Simulation summary

At the HSE06 hybrid DFT level, potassium iridium oxide (KIrO2) (#164) shows a volume of the conventional unit cell of 53.05 Å³ and a number of formula units Z of 1. At the DFT (PBEsol) level, Cu4ZnAl intermetallic (#12) shows a volume of the conventional unit cell of 145.3 Å³, a number of atoms in the cell of 12 and a volume per atom of 12.11 Å³.